Computed values

Y10In3Sn3 (P-62m) was studied in DFT (r2SCAN), where its average atomic basin volume of yttrium from Bader analysis equals 20.8 Å³, its average atomic basin volume of indium from Bader analysis equals 42.6 Å³ and its average atomic basin volume of tin from Bader analysis equals 43.4 Å³.
Within DFT (r2SCAN), KCo2Cr3S8 (C2/m) is found to have an average atomic basin volume of potassium from Bader analysis of 20.5 Å³, an average atomic basin volume of cobalt from Bader analysis of 9.3 Å³, an average atomic basin volume of chromium from Bader analysis of 9.4 Å³ and an average atomic basin volume of sulfur from Bader analysis of 22.0 Å³.
Within DFT (r2SCAN), In2Ga9Sn (P4/mmm, no. 123) is found to have an average atomic basin volume of indium from Bader analysis of 21.6 Å³, an average atomic basin volume of gallium from Bader analysis of 19.6 Å³ and an average atomic basin volume of tin from Bader analysis of 23.8 Å³.
C18H15N5O (P-1) was studied in r²SCAN+rVV10, where its average atomic basin volume of carbon from Bader analysis equals 10.0 Å³, its average atomic basin volume of hydrogen from Bader analysis equals 5.4 Å³, its average atomic basin volume of oxygen from Bader analysis equals 21.2 Å³ and its average atomic basin volume of nitrogen from Bader analysis equals 15.6 Å³.